According to r2SCAN meta-GGA, CaCu2In (space group Pnma) has an unsigned quadrupole coupling constant (QCC) of Cu of 24.1 MHz, a frequency of the uppermost Cu NQR line of 13.2 MHz, an In-site Vzz of 14.5 ×10²¹ V/m², a η of the EFG at In of 0.17, an unsigned quadrupole coupling constant (QCC) of In of 271 MHz and a frequency of the uppermost In NQR line of 45.1 MHz.
At the r2SCAN meta-GGA level, Ru2GaB (space group #63) shows an unsigned quadrupole coupling constant (QCC) of Ga of 3.68 MHz, a frequency of the uppermost Ga NQR line of 2.10 MHz, a B-site Vzz of -0.38 ×10²¹ V/m², a η of the EFG at B of 0.34, an unsigned quadrupole coupling constant (QCC) of B of 0.373 MHz and a frequency of the uppermost B NQR line of 0.190 MHz.
At the r²SCAN+rVV10 level, C13H18BrNO2 (space group #4) shows an unsigned quadrupole coupling constant (QCC) of Br of 50.2 MHz and a frequency of the uppermost Br NQR line of 27.4 MHz.
According to r²SCAN+rVV10, SrCa2Br6 (space group #12) has an unsigned quadrupole coupling constant (QCC) of Ca of 0.979 MHz and a frequency of the uppermost Ca NQR line of 0.210 MHz.
At the r2SCAN meta-GGA level, Sc3Ga4Ge2 (space group #189) shows an unsigned quadrupole coupling constant (QCC) of Ge of 41.3 MHz and a frequency of the uppermost Ge NQR line of 6.89 MHz.
According to r2SCAN meta-GGA, Sr2Au2Al (space group C2/c) has an unsigned quadrupole coupling constant (QCC) of Al of 3.18 MHz and a frequency of the uppermost Al NQR line of 0.948 MHz.
At the r²SCAN+rVV10 level, Ba6AuN (space group #162) shows an unsigned quadrupole coupling constant (QCC) of N of 0.091 MHz and a frequency of the uppermost N NQR line of 0.068 MHz.
According to r2SCAN meta-GGA, Ag3AsS4 (space group I-42m) has an unsigned quadrupole coupling constant (QCC) of S of 33.9 MHz and a frequency of the uppermost S NQR line of 17.0 MHz.
According to r2SCAN meta-GGA, La2Y3Ru2 (space group #12) has an unsigned quadrupole coupling constant (QCC) of Ru of 91.2 MHz and a frequency of the uppermost Ru NQR line of 27.0 MHz.
According to r2SCAN meta-GGA, Mg2GaSn (space group P4/mmm) has an unsigned quadrupole coupling constant (QCC) of Ga of 16.4 MHz, a frequency of the uppermost Ga NQR line of 8.21 MHz, a Sn-site Vzz of -9.53 ×10²¹ V/m² and a η of the EFG at Sn of 0.00.
According to r2SCAN meta-GGA, BaInNpO6 (space group P-31c) has an unsigned quadrupole coupling constant (QCC) of O of 1.77 MHz and a frequency of the uppermost O NQR line of 0.478 MHz.
According to r2SCAN meta-GGA, SrLuCuSe2S (space group #63) has an unsigned quadrupole coupling constant (QCC) of Lu of 125 MHz, a frequency of the uppermost Lu NQR line of 25.3 MHz, a Cu-site Vzz of -0.174 ×10²¹ V/m², a η of the EFG at Cu of 0.64, an unsigned quadrupole coupling constant (QCC) of Cu of 0.926 MHz and a frequency of the uppermost Cu NQR line of 0.493 MHz.
At the r²SCAN+U level, BiCu(PO4)2 (space group P21/m) shows an unsigned quadrupole coupling constant (QCC) of Cu of 78.7 MHz and a frequency of the uppermost Cu NQR line of 43.8 MHz.
According to r2SCAN meta-GGA, NbNi4Ga (space group #12) has an unsigned quadrupole coupling constant (QCC) of Ga of 17.5 MHz and a frequency of the uppermost Ga NQR line of 8.89 MHz.
At the r2SCAN meta-GGA level, KCu2NbS4 (space group #40) shows an unsigned quadrupole coupling constant (QCC) of Nb of 34.3 MHz and a frequency of the uppermost Nb NQR line of 5.71 MHz.
According to r²SCAN+U, GaV2O4 (space group #141) has an unsigned quadrupole coupling constant (QCC) of V of 5.43 MHz, a frequency of the uppermost V NQR line of 1.12 MHz, an O-site Vzz of 6.04 ×10²¹ V/m², a η of the EFG at O of 0.10, an unsigned quadrupole coupling constant (QCC) of O of 3.74 MHz and a frequency of the uppermost O NQR line of 1.12 MHz.